Computed values

AgCuAl2 [P-6m2, no. 187]; PBE; volume of the unit cell 61.70 Å³; number of atoms in the cell 4; volume per atom 15.43 Å³
PdPtF6 [R-3]; PBEsol; volume of the unit cell (hexagonal axes, 24 atoms) 321.6 Å³
Ag15CuCd8Ge8OSe31 [P1, no. 1]; HSEsol; volume of the unit cell (64 atoms) 1603 Å³
ZrNiP [P63/mmc, no. 194]; SCAN; volume of the unit cell 87.70 Å³; number of formula units Z 2
Zr2Rh2Sn [P4/mbm, no. 127]; r2SCAN; volume of the unit cell (Z = 2) 186.5 Å³
SnSiO4 [P-421m]; SevenNet-0 (machine-learned potential); volume of the unit cell (12 atoms) 122.1 Å³
HfWN [P3m1, no. 156]; PBE; volume of the unit cell (Z = 1) 41.29 Å³
aluminium [Fm-3m, no. 225]; LAK; volume of the unit cell (4 atoms) 63.16 Å³; volume per atom 15.79 Å³